DFT results

Within HSE06, a film of InP (110) (F-43m) on CuInSe2 (110) (I-42d) (remark: this method missed its lab check) is found to have a conduction-band offset (InP minus CuInSe2) of 0.42 eV.
Within HSE06, a film of InSb (100) (F-43m) on CdTe (100) (F-43m), lattice match 2 (remark: this method missed its lab check) is found to have a conduction-band offset (InSb minus CdTe) of -0.73 eV.
Within HSE06, a film of AlP (110) (F-43m) on CuAlSe2 (110) (I-42d) (remark: this method missed its lab check) is found to have a conduction-band offset (AlP minus CuAlSe2) of -0.43 eV.
a film of SrMg2Bi2 (10-11) (P-3m1) on B (10-11) (R-3m) was studied in r²SCAN+rVV10 with HSE06 band edges, where its conduction-band offset (SrMg2Bi2 minus B) equals -1.48 eV.